## hexagonal RbY2TlSe4 in P-6m2, no. 187
SG4 results
unit cell volume (Z = 1): 228.8 Å³
volume per atom: 28.60 Å³